We ran DFT-r2SCAN on orthorhombic V₅MnFe₆ in Cmmm and found that its volume is 13 Å³ per atom.

We ran DFT-r2SCAN on BaCa2WN4 in Pmn21 and found that its mean Bader charge (Ba) is 1.41 e, its mean Bader charge (Ca) is 1.49 e, its mean Bader charge (W) is 2.38 e and its mean Bader charge (N) is -1.69 e.

When alpha-GaPO4 in P3121 is calculated with DFT-r2SCAN, the isochoric specific heat at 298 K is 0.579 J/(g K).

When orthorhombic La₃CrS₆ in Pnnm is calculated with DFT-r2SCAN, the bulk modulus is 78 GPa.

We ran an estimate of Ce³⁺'s light (r2SCAN+U ΔSCF and a learned potential's force constants, scaled to measurement) on hexagonal yttrium orthoaluminate and found that its estimated energy of Ce³⁺'s 5d-4f emission is 2.82 eV.

When Hf2VPt in P4/mmm is calculated with DFT (LDA), the formation energy is -0.5 eV per atom.

When tetragonal HfNb₂N in P4/nmm is calculated with optB88-vdW, the density of states within about 0.2 eV of the Fermi level is 0.848 states/eV per atom.

We ran HISS+SOC on a (110) film of SrLaAgIn (about 8 Å thick) and found that its density of states within about 0.2 eV of the Fermi level is 0.622 states/eV per atom.

We ran DFT-r2SCAN on Mn3Pd6Zn in P-1 and found that its nearest neighbours (Pd–Zn) is 2.60 Å, its nearest neighbours (Mn–Pd) is 2.64 Å and its nearest neighbours (Pd–Pd) is 2.70 Å.

When rhombohedral AuBi₂As in R-3m is calculated with r2SCAN+rVV10, the states at Fermi level with spin-orbit coupling is 0.44 per eV per atom.

We ran r2SCAN+rVV10 with HSE06 band edges on V_Bi in trigonal SrMg₂Bi₂ in P-3m1 (Δμ at the growth limit of lowest defect ΔHf) and found that its formation energy with Fermi level at valence band top (charge +3) is 2.02 eV, its formation energy with Fermi level at valence band top (charge +2) is 1.29 eV, its formation energy with Fermi level at valence band top (charge +1) is 1.19 eV, its formation energy with Fermi level at valence band top (charge 0) is 2.13 eV and its formation energy with Fermi level at valence band top (charge -1) is 3.52 eV.

We ran DFT-PBEsol on trigonal InGa₅P₆ in P31m and found that its mean electron effective mass is 0.16 electron masses.

We ran DFT-r2SCAN on cubic Hf₃SiO₈ in P-43m and found that its lowest optical phonon at the zone centre (negative if imaginary) is 87.06 cm⁻¹, its mean lattice thermal conductivity at 300 K is 7.062 W/(m K) and its mean lattice thermal conductivity at 300 K with a single isotope of each element is 7.082 W/(m K).

When hexagonal MnAl₂Pb in P6₃/mmc is calculated with DFT-PBEsol, the density is 7.685 g/cm³, the mean distance to the nearest neighbour is 2.518 Å, the lattice constant a is 4.473 Å, the lattice constant c is 7.885 Å and the mean distance from the Pb site to its 3 nearest neighbours is 2.582 Å.

When Brᵢ in tetragonal zinc bromide in I4₁/acd is calculated with r2SCAN+rVV10 with HSE06 band edges, the unpaired electrons (charge +1) is 0.00, the unpaired electrons (charge 0) is 1 and the unpaired electrons (charge -1) is 0.00.

When rhombohedral Na₂CaPbBr₆ in R3 is calculated with DFT (LDA), the mean electron effective mass is 1.06 electron masses.